First-principles data

LuFClI (space group R3m, no. 160)
functional: rVV10
cell volume V (hexagonal axes): 288.1 Å³
number of formula units Z: 3

Sr2PbO4 (strontium orthoplumbate) (space group I4/mmm, no. 139)
functional: DFT-HSE06
cell volume V: 226.1 Å³
number of atoms in the cell: 14